Simulation summary

Calculations on the α-Ge3N4(10-10)/tetragonal CuInS2(101) interface with r²SCAN+rVV10 with HSE06 band edges yield a valence offset (film less substrate) of -2.01 eV and a conduction offset (film less substrate) of 0.626 eV.